DFT results

1. monoclinic Li2NiMn(PO4)2 in P2_1/m: r2SCAN+U total magnetic moment per formula unit 0.00 μB
2. hexagonal Hf2Mn3Si in P6_3/mmc: r2SCAN net moment per formula unit 1.46 μB
3. tetragonal HfGe7Se16 in P-4: r2SCAN+rVV10 total magnetic moment per formula unit 0.00 μB
4. monoclinic NaLaGeS4 in P2_1: r2SCAN total magnetic moment 0.00 μB per formula unit
5. orthorhombic Mg3AuAl2 in Pmma: PBEsol net magnetic moment 0.00 μB per formula unit
6. monoclinic SrPu4O12 in C2/m: r2SCAN total magnetic moment 0.00 μB per formula unit
7. RuCu5Al4 in P3m1: PBEsol (remark: another spin order may be lower) net moment 0.52 μB per formula unit
8. TmCo2ScO6 in Pmc21: PBE (remark: 4f moments left out) total spin moment 0.00 μB/formula unit
9. MnGaSe3 in C2/m: r2SCAN+rVV10 magnetic moment per formula unit 0.00 μB
10. orthorhombic Sr2La2Sb3 in Fdd2: r2SCAN magnetic moment per formula unit 0.00 μB
11. orthorhombic NiCrO4 in Cmcm: r2SCAN+rVV10 magnetic moment 0.00 μB per formula unit
12. tetragonal RuCuZn2 in P4/mmm: r2SCAN total spin moment 0.00 μB per formula unit
13. monoclinic Li10Hg2S7 in Cm: r2SCAN net magnetic moment 0.00 μB per formula unit
14. TiTa3C4 in Pm-3m: r2SCAN total magnetic moment 0.00 μB per formula unit
15. Fe8Al in I4/mmm: r2SCAN magnetic moment per formula unit 20.6 μB
16. KZn12Al in Fm-3c: r2SCAN magnetic moment 0.00 μB per formula unit
17. monoclinic SrIn2NpCl8 in P2/m: r2SCAN+rVV10 magnetic moment 3.07 μB per formula unit
18. TaOF3 in Cmcm: PBE magnetic moment 0.00 μB per formula unit
19. tetragonal FeCoIr2 in I-4m2: r2SCAN total magnetic moment 4.75 μB/formula unit
20. GdCdTiSbO7 in Imma: r2SCAN net magnetic moment per formula unit 0.00 μB
21. hexagonal Gd2Co7B3 in P6/mmm: r2SCAN net moment 1.40 μB/formula unit
22. tetradymite-type Sb2Te2Se in R-3m: vdW-DF3-opt2 magnetic moment 0.00 μB/formula unit
23. tetragonal CoAg7 in I4/mmm: HISS magnetic moment per formula unit 0.00 μB
24. Gd3Ta12SbO36 in Cm: r2SCAN (remark: the magnetic order is undecided) net magnetic moment per formula unit 7.00 μB